formula	space group	method	remark	result
rhombohedral AlGaCO	No. 160	PBE	-	unit cell volume (hexagonal axes, 12 atoms) 149.4 Å³
Li3At2Cl	Imm2	r2SCAN+rVV10	-	unit cell volume 354.7 Å³; number of atoms in the cell 12
trigonal CdHgTe₂	No. 156	MACE-MPA-0 (machine-learned potential)	-	volume of the conventional unit cell 147.5 Å³; number of formula units Z 1
Y2GeS	R-3m	r2SCAN	-	cell volume (hexagonal axes, 12 atoms) 283.5 Å³
monoclinic TiSn₃TeS₇	No. 6	rev-vdW-DF2	-	cell volume (12 atoms) 282.0 Å³
MgMo3S4	P-1	r2SCAN	-	conventional cell volume (16 atoms) 283.7 Å³
ilmenite NiTiO₃	No. 148	PBEsol	-	unit cell volume (hexagonal axes) 294.0 Å³; number of formula units Z 6
trigonal TiCr₅Se₆	No. 162	r2SCAN	doubtful	conventional cell volume (12 atoms) 226.6 Å³
orthorhombic GaB₂N₂P	No. 44	PET-OMAD-S (machine-learned potential)	doubtful: it relaxed to a cell whose proportions differ from the given one's by over 8%	cell volume V (Z = 2) 163.9 Å³
orthorhombic Ta₃Mn	No. 65	HSE03	-	conventional cell volume 130.2 Å³; number of formula units Z 2
tetragonal RuNi₂Cu	No. 123	MACE-MPA-0 (machine-learned potential)	-	conventional cell volume (4 atoms) 48.15 Å³; volume per atom 12.04 Å³
WSiC2	P3m1	PET-OMat-S (machine-learned potential)	-	cell volume V 140.2 Å³; number of atoms in the cell 12
rhombohedral Zr₂AlC	No. 166	PBEsol	-	unit cell volume (hexagonal axes, Z = 3) 202.9 Å³
CsZnPdF5	Imma	r2SCAN+rVV10	-	unit cell volume 508.2 Å³; number of formula units Z 4
orthorhombic Na₂MgSe₂	No. 72	LDA	-	unit cell volume 482.0 Å³; number of atoms in the cell 20
In4Ga3P5Bi2	R3m	PBEsol	-	conventional cell volume (hexagonal axes) 892.5 Å³; number of formula units Z 3
monoclinic HfTaNbC₂	No. 5	PET-OMAD-S (machine-learned potential)	-	unit cell volume 134.8 Å³; number of atoms in the cell 10; volume per atom 13.48 Å³
triclinic HfTiTa₂Se₂Te₆	No. 1	r2SCAN+D3(BJ)	-	volume of the conventional unit cell 321.0 Å³; number of atoms in the cell 12
anti-ThCr2Si2-type Er2BiO2	I4/mmm	PBEsol	-	volume of the conventional unit cell 198.7 Å³; number of atoms in the cell 10
cubic Mg₂AlNbO₆	No. 225	revTPSS	-	unit cell volume (40 atoms) 444.5 Å³
hexagonal CuZr₂N₃	No. 194	r2SCAN	-	unit cell volume 158.6 Å³; number of formula units Z 2
tetragonal Au₃Cd	No. 139	PET-MAD-S 1.6 (machine-learned potential)	-	cell volume V 145.9 Å³; number of formula units Z 2
trigonal KAu₃S₂	No. 164	r2SCAN	-	cell volume V (Z = 1) 162.4 Å³
Ba2ZnP2	Ibam	r2SCAN+rVV10	-	volume of the conventional unit cell 564.4 Å³; number of atoms in the cell 20
Al4ZrGeS10	Amm2	r2SCAN	-	conventional cell volume 662.1 Å³; number of atoms in the cell 32
H₄NF phase I	-	r2SCAN	-	unit cell volume 121.7 Å³; number of formula units Z 2; volume per atom 10.14 Å³
monoclinic HgN₂	No. 12	PBEsol	doubtful	unit cell volume (6 atoms) 144.3 Å³
vacancy-ordered double perovskite Cs₂TeI₆	-	N12	-	unit-cell volume 1698 Å³; number of formula units Z 4
CuInSnTe3Se	P1	r2SCAN	-	volume of the conventional unit cell 221.6 Å³; number of formula units Z 1
rhombohedral BiSiS₃	No. 148	r2SCAN+rVV10	-	unit cell volume (hexagonal axes) 729.3 Å³; number of formula units Z 6
tetragonal Zr₄Ti₄CdAg₃	No. 107	rVV10	-	unit cell volume (24 atoms) 475.0 Å³
tetragonal Zr₂Ge	No. 140	r2SCAN	-	unit-cell volume (12 atoms) 240.5 Å³; volume per atom 20.04 Å³